compound; symmetry; functional; remark; result
Hf3InN; #47; mBEEF; -; "unit cell volume (Z = 1) 87.54 Å³; volume per atom 17.51 Å³"
Ge5SiN8; #6; CHGNet 0.3.0 (machine-learned potential); -; unit cell volume (14 atoms) 173.5 Å³
cubic CdF2; -; r2SCAN+D4; -; "volume of the conventional unit cell 155.4 Å³; number of atoms in the cell 12"
Cs2InCrI6; #225; LDA; not the ground state; "unit-cell volume 1538 Å³; number of atoms in the cell 40; volume per atom 38.46 Å³"